1. NaYMgWO6 (P21): r2SCAN shifted to the HSE06 gap onset of direct absorption at 1 per μm 5.18 eV, calculated onset above band gap 0.10 eV, onset of direct absorption at 10 per μm 5.30 eV, direct absorption at 589 nm 0.00 per μm, efficiency of an ideal solar cell 0.5 μm thick by direct absorption 0.0 %
2. monoclinic vanadyl phosphate (#14): r2SCAN shifted to the HSE06 gap onset of direct absorption at 1 per μm 3.43 eV, calculated onset above band gap 0.16 eV, onset of direct absorption at 10 per μm 3.69 eV, direct absorption at 589 nm 0.00 per μm, efficiency of an ideal solar cell 0.5 μm thick by direct absorption 1.6 %
3. BiNi2BP2O10 (P21/m): r2SCAN+U shifted to the HSE06 gap onset of direct absorption at 1 per μm 5.57 eV, calculated onset above band gap 0.21 eV, onset of direct absorption at 10 per μm 6.02 eV, direct absorption at 589 nm 0.00 per μm, efficiency of an ideal solar cell 0.5 μm thick by direct absorption 0.0 %
4. rhombohedral BBO (#161): r2SCAN shifted to the HSE06 gap onset of direct absorption at 1 per μm 7.15 eV, calculated onset above band gap 0.54 eV, onset of direct absorption at 10 per μm 8.13 eV, direct absorption at 589 nm 0.00 per μm, efficiency of an ideal solar cell 0.5 μm thick by direct absorption 0.0 %
5. trigonal ordered Cs₁.₅Rb₀.₅CoBr₄ (#164): r2SCAN+U+rVV10 shifted to the HSE06 gap onset of direct absorption at 1 per μm 4.35 eV, calculated onset above band gap 0.11 eV, onset of direct absorption at 10 per μm 4.60 eV, direct absorption at 589 nm 0.00 per μm, efficiency of an ideal solar cell 0.5 μm thick by direct absorption 0.0 %
6. monoclinic C₈H₇KS₂ (#14): r2SCAN+rVV10 shifted to the HSE06 gap onset of direct absorption at 1 per μm 2.82 eV, calculated onset above band gap 0.08 eV, onset of direct absorption at 10 per μm 3.44 eV, direct absorption at 589 nm 0.00 per μm, efficiency of an ideal solar cell 0.5 μm thick by direct absorption 6.3 %
7. trigonal Tl₃Bi(AsO₄)₂ (#164): r2SCAN shifted to the HSE06 gap+SOC onset of direct absorption at 1 per μm 3.71 eV, calculated onset above band gap 0.44 eV, onset of direct absorption at 10 per μm 3.84 eV, direct absorption at 589 nm 0.00 per μm, efficiency of an ideal solar cell 0.5 μm thick by direct absorption 0.4 %
8. monoclinic barium copper chromium fluoride (BaCuCrF₇) (#5): r2SCAN+U shifted to the HSE06 gap onset of direct absorption at 1 per μm 4.34 eV, calculated onset above band gap 0.00 eV, onset of direct absorption at 10 per μm 5.13 eV, direct absorption at 589 nm 0.00 per μm, efficiency of an ideal solar cell 0.5 μm thick by direct absorption 0.0 %